First-principles data

compound; space group; method; result
AlPSSe3; P1; r²SCAN-L; unit cell volume (Z = 1) 153.3 Å³
YRhZn4; F-43m; PET-OMat-S (machine-learned potential); "unit cell volume 382.4 Å³; number of formula units Z 4"